{"compound": "cubic Mg6ZrO8", "space_group": "Fm-3m", "system": "Dy-for-Zr substitution (Dy_{Zr})", "method": "r2SCAN with HSE06 band edges", "remark": "further charges may be stable; The perfect crystal gains by a distortion that a defect or a carrier set off in another calculation, so it is probably unstable at 0 K, and these numbers are for the undistorted form; 4f levels left out", "acceptor ionization energy (1−/0) [eV]": 1.78, "(1−/0) thermodynamic transition level below the conduction band edge [eV]": 4.43}
{"compound": "ZrGe2O6", "space_group": "C2/c", "system": "Al on Zr's site", "method": "hybrid DFT (HSE06)", "(0/1+) thermodynamic transition level above the valence band edge [eV]": 1.31, "donor ionization energy (0/1+) [eV]": 4.74, "acceptor ionization energy (1−/0) [eV]": 1.48, "(1−/0) thermodynamic transition level below the conduction band edge [eV]": 4.57}
{"compound": "tetragonal Mg2HgZnS4", "space_group": "I-42m", "system": "Li-for-Hg substitution (Li_{Hg})", "method": "r2SCAN with HSE06 band edges", "remark": "further charges may be stable", "acceptor ionization energy (1−/0) [eV]": 0.63, "(1−/0) thermodynamic transition level below the conduction band edge [eV]": 2.16}
{"compound": "hexagonal SrBe3O4", "space_group": "P-62c", "system": "N-for-O substitution (N_{O}), on the 6g position, fractional coordinates 0.33, 0, 0", "method": "hybrid DFT (HSE06)", "(0/2+) thermodynamic transition level above the valence band edge [eV]": 1.10, "(0/2+) thermodynamic transition level below the conduction band edge [eV]": 4.62, "acceptor ionization energy (1−/0) [eV]": 2.66, "(1−/0) thermodynamic transition level below the conduction band edge [eV]": 3.06}
{"compound": "melt-quenched amorphous Ti–O (33.3 at.% Ti and 66.7 at.% O)", "system": "Au-for-Ti substitution (Au_{Ti}), ⟨…⟩ over sites", "method": "hybrid DFT (HSE06)", "remark": "this method failed its lab check; a learned potential made the glass", "acceptor ionization energy (1−/0) [eV]": 1.13, "(1−/0) thermodynamic transition level below the conduction band edge [eV]": 3.11, "(2−/1−) thermodynamic transition level above the valence band edge [eV]": 2.88, "(2−/1−) thermodynamic transition level below the conduction band edge [eV]": 1.36, "(3−/2−) thermodynamic transition level above the valence band edge [eV]": 2.43, "(3−/2−) thermodynamic transition level below the conduction band edge [eV]": 1.81}
{"compound": "cubic Bi12SiO20", "space_group": "I23", "system": "Al-for-Si substitution (Al_{Si})", "method": "hybrid DFT (HSE06)", "remark": "further charges may be stable", "(1−/1+) thermodynamic transition level above the valence band edge [eV]": 0.40, "(1−/1+) thermodynamic transition level below the conduction band edge [eV]": 3.21}
{"compound": "double perovskite Sr2MgUO6", "system": "Sr-site vacancy (V_{Sr})", "method": "hybrid DFT (HSE06)", "(2−/1+) thermodynamic transition level above the valence band edge [eV]": 1.15, "(2−/1+) thermodynamic transition level below the conduction band edge [eV]": 2.88}
{"compound": "orthorhombic CdBeSe2", "space_group": "Pna2_1", "system": "H interstitial (H_{i})", "method": "DD-RSH-CAM", "(1−/1+) thermodynamic transition level above the valence band edge [eV]": 2.04, "(1−/1+) thermodynamic transition level below the conduction band edge [eV]": 1.27}
{"compound": "cubic ordered Mg0.25Cd0.75Te", "space_group": "P-43m", "system": "Cd antisite on the Te site (Cd_{Te})", "method": "DD-RSH-CAM", "remark": "further charges may be stable", "(0/2+) thermodynamic transition level above the valence band edge [eV]": 1.41, "(0/2+) thermodynamic transition level below the conduction band edge [eV]": 1.05, "acceptor ionization energy (1−/0) [eV]": 2.29, "(1−/0) thermodynamic transition level below the conduction band edge [eV]": 0.18}
{"compound": "orthorhombic Sc(TeO3)F", "space_group": "Pnna", "system": "O-site vacancy (V_{O}), Wyck. 8e, frac. coords [0.06, 0.55, 0.59]", "method": "r2SCAN with HSE06 band edges", "(0/2+) thermodynamic transition level above the valence band edge [eV]": 2.22, "(0/2+) thermodynamic transition level below the conduction band edge [eV]": 2.37, "(2−/0) thermodynamic transition level above the valence band edge [eV]": 3.25, "(2−/0) thermodynamic transition level below the conduction band edge [eV]": 1.35}
{"compound": "orthorhombic LaScO3", "space_group": "Pnma", "system": "interstitial La", "method": "hybrid DFT (HSE06)", "(2+/3+) thermodynamic transition level above the valence band edge [eV]": 4.23, "(2+/3+) thermodynamic transition level below the conduction band edge [eV]": 1.62, "(1+/2+) thermodynamic transition level above the valence band edge [eV]": 4.71, "(1+/2+) thermodynamic transition level below the conduction band edge [eV]": 1.14, "(1−/1+) thermodynamic transition level above the valence band edge [eV]": 4.79, "(1−/1+) thermodynamic transition level below the conduction band edge [eV]": 1.06}
{"compound": "monoclinic HfO2", "space_group": "P2_1/c", "system": "S-for-O substitution complexed with the Cu interstitial (S_{O}–Cu_{i})", "method": "hybrid DFT (HSE06)", "remark": "the host may rearrange around S_O–Cu_i(+8); S_O–Cu_i(+8) may not be converged; S_O–Cu_i(+7) may not be converged; the host may rearrange around S_O–Cu_i(+7); a level of S_O–Cu_i may be missing", "(7+/8+) thermodynamic transition level above the valence band edge [eV]": 0.53, "(7+/8+) thermodynamic transition level below the conduction band edge [eV]": 5.16}